Formula, Space group, System, Method, Upper cut-off frequency enclosing 50% of the integrated spectral thermal conductivity κ(ω) for 100 nm grains [cm^-1], Upper cut-off frequency enclosing 90% of the integrated spectral thermal conductivity κ(ω) for 100 nm grains [cm^-1]
Sc₂O₂Se, "P6₃/mmc, hexagonal", T/K = 600, r2SCAN meta-GGA, 125, 260
Ba₂HfO₂S₂, "I4/mmm, tetragonal", T/K = 300, r2SCAN meta-GGA, 91, 305
Mg₇FeSi₄O₁₆, "P1̄, triclinic", T/K = 300, r²SCAN+U, 120, 261
ordered In₀.₅Al₀.₅BO₃, "R3̄, rhombohedral", T/K = 600, r2SCAN meta-GGA, 124, 383
Cu₂MnAlSe₄, "I4̄, tetragonal", T/K = 300, r2SCAN meta-GGA, 47, 106
BaBiMgF₇, "P2₁/c, monoclinic", T/K = 300, r2SCAN meta-GGA, 32, 303
Ni₂V₂O₇, "P2₁/c, monoclinic", T/K = 300, r²SCAN+U, 81, 159
Sr2VN3, C2/c, at 300 K, r2SCAN meta-GGA, 90, 397